DFT results

MACE-MPA-0 (machine-learned potential) predicts that Ta_Ti in TiMo₄ intermetallic (space group R3̄m, No. 166) (substituted fraction x = 1/7) has a substitutional energy of 0.1 eV.

DFT (r2SCAN) gives Ge_Ga (site 2 of 2) in Ga₄Al₃Sb₇ (gallium aluminum antimonide) (space group R3, No. 146) (substituted fraction x = 1/8) a substitutional energy of 1.4 eV.

DFT (PBEsol) gives Mn_Ni in PdNi₂S₄ (palladium nickel sulfide) (space group I4₁/amd, No. 141) (substituted fraction x = 1/8) a substitutional energy of -0.6 eV.

r²SCAN+rVV10 predicts that In substituting for Si in KLaSiSe4 (space group P21) (1 in 4) (remark: doubtful: it includes the strain energy of another functional's geometry) has a substitutional energy of 1.4 eV.

r²SCAN+D3(BJ)-ATM gives Ge_Tl in TlGaF₆ (thallium gallium fluoride) (space group R3̄, No. 148) (substituted fraction x = 1/4) a substitutional energy of -1.5 eV.

DFT (PBEsol) predicts that Cu_Sn in PbSnS₂ (lead tin sulfide) (space group R3̄m, No. 166) (substituted fraction x = 1/8) has a substitutional energy of 1.1 eV.

MACE-MPA-0+D3(BJ) (machine-learned potential) gives Rh_Nb in fergusonite NbYO₄ (substituted fraction x = 1/4) a substitutional energy of 8.3 eV.

DFT (r2SCAN) gives Cd_Al (site 3 of 4) in Al₂GaN₂As (space group P3m1, No. 156) (substituted fraction x = 1/16) (remark: doubtful) a substitutional energy of 1.9 eV.

DFT (PBEsol) gives Zr_Ca (8-fold site) in Ca₃RhZn₃ intermetallic (space group P1̄, No. 2) (substituted fraction x = 1/12) a substitutional energy of 0.1 eV.

DFT (r2SCAN) predicts that Te_S (site 1 of 3) in Ag₃AsS₄ (space group Pmn2₁, No. 31) (substituted fraction x = 1/16) has a substitutional energy of 0.6 eV.

DFT (LDA) gives I_Te in kotulskite (PdTe) (space group P6₃/mmc, No. 194) (substituted fraction x = 1/16) (remark: doubtful: it includes the strain energy of another functional's geometry) a substitutional energy of 0.3 eV.

DFT (PBEsol) gives Au substituting for Ta in M-type GdTaO4 (space group C2/c) (1 in 4) a substitutional energy of 11.9 eV.